At the WC level, MnFe5Al4 in P4/mmm (remark: another spin order may be lower) shows a magnetic moment per formula unit of 3.77 μB.